orthorhombic NbRuIrPt [Pmmm] was studied in r2SCAN, where its elastic constant (C11) equals 479 GPa, its elastic constant (C12) equals 229 GPa, its elastic constant (C13) equals 217 GPa, its elastic constant (C22) equals 502 GPa, its elastic constant (C23) equals 188 GPa and its elastic constant (C33) equals 514 GPa.

Within r2SCAN, tetragonal SrAu3Ga4 [P4/mmm] is found to have a shear modulus of 21.8 GPa, a Young's modulus of 59.9 GPa, a Poisson ratio of 0.37, a density of 9.62 g/cm³, a hydrostatic bulk modulus of 78.6 GPa and a universal anisotropy index of 0.72.

BaSrGa4O8 [Imm2] was studied in r2SCAN, where its rms displacement at 298 K (Ga, a) equals 0.081 Å, its rms displacement at 298 K (Ga, b) equals 0.074 Å, its rms displacement at 298 K (Ga, c) equals 0.079 Å, its rms displacement at 298 K (O, a) equals 0.110 Å, its rms displacement at 298 K (O, b) equals 0.102 Å and its rms displacement at 298 K (O, c) equals 0.103 Å.

cubic YRu4P12 (100) [Im-3] (outermost layer 4 P, subsurface 4 Ru) was studied in r2SCAN, where its work function equals 4.89 eV.

Ta2V2CN [P3m1] was studied in r2SCAN+SOC, where its volume equals 12.2 Å³/atom.

Within r2SCAN+rVV10, tetragonal Sn2GeAs4 [P-42_1m] is found to have a volume of 25.3 Å³/atom.

Within r2SCAN with HSE06 band edges, P vacancy in IrP2 [P21/c] (site 4e at 0.34 0.62 0.13) (remark: further charges may be stable) is found to have a unpaired electrons (charge +1) of 0.00, a unpaired electrons (charge 0) of 1 and a unpaired electrons (charge -1) of 2.

Within r2SCAN, rhombohedral PaNF [R-3m] is found to have a distance to the next valence band of its spin of 2.50 eV.